Calculated properties

| Formula | Symmetry | Case | Functional | Result |
|---|---|---|---|---|
| rhombohedral Eu3SnI8 | R-3m, #166 | recoil-free γ-ray resonance absorption by tin-119 | r2SCAN+rVV10 | δIS (Sn, rel. to CaSnO3 or SnO2) 4.06 mm/s; Mössbauer quadrupole splitting of tin -0.10 mm/s; main component Vzz of the EFG tensor at Sn 1.24 ×10²¹ V/m²; Sn-site field-gradient asymmetry parameter 0.00 |
| monoclinic SnIr2Te6 | C2/m, #12 | recoil-free γ-ray resonance absorption by tin-119 | r2SCAN+rVV10 | δIS (Sn, rel. to CaSnO3 or SnO2) 2.74 mm/s; Mössbauer quadrupole splitting of tin 0.87 mm/s; main component Vzz of the EFG tensor at Sn -10.3 ×10²¹ V/m²; Sn-site field-gradient asymmetry parameter 0.35 |
| hexagonal Ba2Sr3In5Sn | P-6m2, #187 | recoil-free γ-ray resonance absorption by tin-119 | r²SCAN | δIS (Sn, rel. to CaSnO3 or SnO2) 1.96 mm/s; Mössbauer quadrupole splitting of tin -0.13 mm/s; main component Vzz of the EFG tensor at Sn 1.59 ×10²¹ V/m²; Sn-site field-gradient asymmetry parameter 0.00 |
| monoclinic Pd8Cu2Sn | C2/m, #12 | recoil-free γ-ray resonance absorption by tin-119 | r²SCAN | δIS (Sn, rel. to CaSnO3 or SnO2) 1.43 mm/s; Mössbauer quadrupole splitting of tin -0.36 mm/s; main component Vzz of the EFG tensor at Sn 4.06 ×10²¹ V/m²; Sn-site field-gradient asymmetry parameter 0.72 |
| tetragonal IrCuSn4 | I4_1/amd, #141 | recoil-free γ-ray resonance absorption by tin-119 | r²SCAN | δIS (Sn, rel. to CaSnO3 or SnO2) 2.03 mm/s; Mössbauer quadrupole splitting of tin 0.58 mm/s; main component Vzz of the EFG tensor at Sn -6.34 ×10²¹ V/m²; Sn-site field-gradient asymmetry parameter 0.82 |
| tetragonal Li2Pd5Sn | I4/mmm, #139 | recoil-free γ-ray resonance absorption by tin-119 | r²SCAN | δIS (Sn, rel. to CaSnO3 or SnO2) 1.49 mm/s; Mössbauer quadrupole splitting of tin -0.24 mm/s; main component Vzz of the EFG tensor at Sn 2.91 ×10²¹ V/m²; Sn-site field-gradient asymmetry parameter 0.00 |
| hexagonal UCu5Sn | P6_3/mmc, #194 | recoil-free γ-ray resonance absorption by tin-119 | r²SCAN | δIS (Sn, rel. to CaSnO3 or SnO2) 1.51 mm/s; Mössbauer quadrupole splitting of tin 0.80 mm/s; main component Vzz of the EFG tensor at Sn -9.68 ×10²¹ V/m² |
| tetragonal BaAu3Sn | P4/nmm, #129 | recoil-free γ-ray resonance absorption by tin-119 | r²SCAN | δIS (Sn, rel. to CaSnO3 or SnO2) 1.76 mm/s; Mössbauer quadrupole splitting of tin -0.40 mm/s; main component Vzz of the EFG tensor at Sn 4.86 ×10²¹ V/m²; Sn-site field-gradient asymmetry parameter 0.00 |
| SnGeF6 | C2/m | 119Sn Mössbauer spectrum | r²SCAN | δIS (Sn, rel. to CaSnO3 or SnO2) 4.74 mm/s; Mössbauer quadrupole splitting of tin -0.58 mm/s; main component Vzz of the EFG tensor at Sn 7.01 ×10²¹ V/m²; Sn-site field-gradient asymmetry parameter 0.12 |
| monoclinic potassium hexachlorostannate | - | recoil-free γ-ray resonance absorption by tin-119 | r2SCAN+rVV10 | δIS (Sn, rel. to CaSnO3 or SnO2) 0.67 mm/s; Mössbauer quadrupole splitting of tin 0.03 mm/s; main component Vzz of the EFG tensor at Sn -0.39 ×10²¹ V/m²; Sn-site field-gradient asymmetry parameter 0.45 |
| cubic MnRhCuSn | F-43m, #216 | recoil-free γ-ray resonance absorption by tin-119 | r²SCAN | δIS (Sn, rel. to CaSnO3 or SnO2) 1.29 mm/s; Mössbauer quadrupole splitting of tin 0.00 mm/s |
| USnTe4 | Cmc21 | 119Sn Mössbauer spectrum | r2SCAN+rVV10 | δIS (Sn, rel. to CaSnO3 or SnO2) 3.35 mm/s; Mössbauer quadrupole splitting of tin -0.54 mm/s; main component Vzz of the EFG tensor at Sn 6.06 ×10²¹ V/m²; Sn-site field-gradient asymmetry parameter 0.69 |
| Mg2Ag4Sn | Immm | 119Sn Mössbauer spectrum | r²SCAN | δIS (Sn, rel. to CaSnO3 or SnO2) 2.18 mm/s; Mössbauer quadrupole splitting of tin -1.47 mm/s; main component Vzz of the EFG tensor at Sn 17.0 ×10²¹ V/m²; Sn-site field-gradient asymmetry parameter 0.51 |
| orthorhombic Rh5SnB2 | Immm, #71 | recoil-free γ-ray resonance absorption by tin-119 | r²SCAN | δIS (Sn, rel. to CaSnO3 or SnO2) 1.53 mm/s; Mössbauer quadrupole splitting of tin -1.03 mm/s; main component Vzz of the EFG tensor at Sn 12.4 ×10²¹ V/m²; Sn-site field-gradient asymmetry parameter 0.10 |
| SnV6O12 | R-3 | 119Sn Mössbauer spectrum | r²SCAN | δIS (Sn, rel. to CaSnO3 or SnO2) 0.08 mm/s; Mössbauer quadrupole splitting of tin -0.72 mm/s; main component Vzz of the EFG tensor at Sn 8.72 ×10²¹ V/m²; Sn-site field-gradient asymmetry parameter 0.00 |
| monoclinic Pd8Sn2Sb | C2/m, #12 | recoil-free γ-ray resonance absorption by tin-119 | r²SCAN | δIS (Sn, rel. to CaSnO3 or SnO2) 1.58 mm/s; Mössbauer quadrupole splitting of tin -0.76 mm/s; main component Vzz of the EFG tensor at Sn 8.45 ×10²¹ V/m²; Sn-site field-gradient asymmetry parameter 0.73 |
| tetragonal Ca2Pd5Al2Sn | P4/mbm, #127 | recoil-free γ-ray resonance absorption by tin-119 | r²SCAN | δIS (Sn, rel. to CaSnO3 or SnO2) 1.74 mm/s; Mössbauer quadrupole splitting of tin -0.64 mm/s; main component Vzz of the EFG tensor at Sn 7.70 ×10²¹ V/m²; Sn-site field-gradient asymmetry parameter 0.00 |
| trigonal Sr2Ag6Sn | P-3m1, #164 | recoil-free γ-ray resonance absorption by tin-119 | r²SCAN | δIS (Sn, rel. to CaSnO3 or SnO2) 1.87 mm/s; Mössbauer quadrupole splitting of tin -0.79 mm/s; main component Vzz of the EFG tensor at Sn 9.50 ×10²¹ V/m²; Sn-site field-gradient asymmetry parameter 0.00 |
| BaSrMgSn | F-43m | 119Sn Mössbauer spectrum | r²SCAN | δIS (Sn, rel. to CaSnO3 or SnO2) 2.07 mm/s; Mössbauer quadrupole splitting of tin 0.00 mm/s |
| monoclinic CuAu6Sn | C2/m, #12 | recoil-free γ-ray resonance absorption by tin-119 | r²SCAN | δIS (Sn, rel. to CaSnO3 or SnO2) 2.25 mm/s; Mössbauer quadrupole splitting of tin 0.88 mm/s; main component Vzz of the EFG tensor at Sn -10.5 ×10²¹ V/m²; Sn-site field-gradient asymmetry parameter 0.24 |
| hexagonal Ni2NbSn | P6_3/mmc, #194 | recoil-free γ-ray resonance absorption by tin-119 | r²SCAN | δIS (Sn, rel. to CaSnO3 or SnO2) 1.34 mm/s; Mössbauer quadrupole splitting of tin -1.07 mm/s; main component Vzz of the EFG tensor at Sn 12.9 ×10²¹ V/m²; Sn-site field-gradient asymmetry parameter 0.00 |
| InAl2SnSe6 | C2/c | 119Sn Mössbauer spectrum | r2SCAN+rVV10 | δIS (Sn, rel. to CaSnO3 or SnO2) 2.72 mm/s; Mössbauer quadrupole splitting of tin 0.26 mm/s; main component Vzz of the EFG tensor at Sn -3.09 ×10²¹ V/m²; Sn-site field-gradient asymmetry parameter 0.16 |
| tetragonal Sr2Au4Al3Sn | P-4m2, #115 | recoil-free γ-ray resonance absorption by tin-119 | r²SCAN | δIS (Sn, rel. to CaSnO3 or SnO2) 1.82 mm/s; Mössbauer quadrupole splitting of tin 0.67 mm/s; main component Vzz of the EFG tensor at Sn -8.04 ×10²¹ V/m²; Sn-site field-gradient asymmetry parameter 0.00 |
| monoclinic Rb2Sn2S5 | C2/c, #15 | recoil-free γ-ray resonance absorption by tin-119 | r2SCAN+rVV10 | δIS (Sn, rel. to CaSnO3 or SnO2) 1.24 mm/s; Mössbauer quadrupole splitting of tin 0.52 mm/s; main component Vzz of the EFG tensor at Sn -6.20 ×10²¹ V/m²; Sn-site field-gradient asymmetry parameter 0.30 |